DFT results

tetragonal ZrTiPt2Cu2In2 in P-4m2, no. 115
functional: SG4
unit cell volume: 130.0 Å³
number of formula units Z: 1

monoclinic Be2Zn4Se2Te3S in Cm, no. 8
functional: PBEsol
unit cell volume (24 atoms): 540.9 Å³

hexagonal HfTiC2 in P-6m2, no. 187
functional: PBE
unit cell volume: 45.09 Å³
number of atoms in the cell: 4
volume per atom: 11.27 Å³

MnFe5In4 in P4/mmm
functional: HISS
remark: doubtful: the cell isn't fully relaxed
unit cell volume (10 atoms): 175.0 Å³

In3Al3P3Sb2As in P31m
functional: PBE
unit cell volume: 322.4 Å³
number of atoms in the cell: 12

orthorhombic Ni3RhIr2 in Fddd, no. 70
functional: r²SCAN
unit cell volume: 590.4 Å³
number of atoms in the cell: 48

Cd3BeS2Se2 in P3m1
functional: MACE-MPA-0 (machine-learned potential)
unit cell volume: 198.8 Å³
number of formula units Z: 1

rocksalt scandium monosulfide
functional: r²SCAN
unit cell volume: 142.1 Å³
number of formula units Z: 4